{"formula": "rhombohedral Al3Cs2F12Li", "sg": "R-3m", "xc": "r²SCAN", "cell volume V (hexagonal axes) [Å³]": 736.6, "number of atoms in the cell": 54}
{"formula": "triclinic Ca2CuKO8V2", "sg": "P-1", "xc": "HSE", "cell volume V [Å³]": 469.6, "number of atoms in the cell": 28}